Crystal	Symmetry	Method	Result
ReIr3	P63/mmc	r2SCAN	average atomic basin volume of rhenium from Bader analysis 12.9 Å^3; average atomic basin volume of iridium from Bader analysis 14.7 Å^3
CsKNa2Se2	P4mm	PET-OMAD-S+D3(BJ) (machine-learned potential)	lowest optical phonon frequency at Γ (imaginary shown as negative) 64.90 cm-1; κ_l,avg (300 K) 1.111 W/mK; phonon thermal conductivity perpendicular to the c-axis at 300 K 1.321 W/mK; lattice thermal conductivity in the c direction at 300 K 0.692 W/mK; mean κ_lat of the monoisotopic crystal at T = 300 K 1.114 W/mK